| Compound | Symmetry | Functional | Result |
|---|---|---|---|
| monoclinic intermetallic Sr₂Ir₂InSn₃ | Cm, no. 8 | r2SCAN | mean Bader charge (Sr) 1.37 e; mean Bader charge (Ir) -1.52 e; mean Bader charge (In) 0.11 e; mean Bader charge (Sn) 0.06 e |
| monoclinic Br₆F₂Os | P2₁/c, no. 14 | r²SCAN+rVV10 | mean Bader charge (Os) 1.62 e; mean Bader charge (Br) -0.07 e; mean Bader charge (F) -0.61 e |